With r2SCAN + spin-orbit coupling, we obtain for BaLaAgTeS2 in Cmcm a n_i at 900 K of 1.5e+16 cm⁻³.
Calculations on ordered GeTe₀.₈S₀.₂ in Imm2 with r2SCAN + spin-orbit coupling (remark: The undoped crystal's own electrons and holes change the coefficient by 10 μV/K or more up to 10¹⁹ per cm³ at 600 K and up to 10¹⁹ at 900 K, and the second set's often at heavier doping and lower temperature too. Those values hang on the gap, and on giving electrons and holes the same relaxation time. r2SCAN usually makes a gap too narrow. HSE06 gives these bands a gap of 0.47 eV) yield a n_i at 300 K of 4.1e+16 cm⁻³, a n_i at 600 K of 2.2e+18 cm⁻³ and a n_i at 900 K of 1.3e+19 cm⁻³.
With r2SCAN + spin-orbit coupling, we obtain for PaOBr3 in C2/m a n_i at 900 K of 1.7e+16 cm⁻³.
Calculations on orthorhombic OsB2 in Pmmn with HSE06 + spin-orbit coupling yield a n_i at 300 K of 4.1e+21 cm⁻³, a n_i at 600 K of 4.1e+21 cm⁻³ and a n_i at 900 K of 4.2e+21 cm⁻³.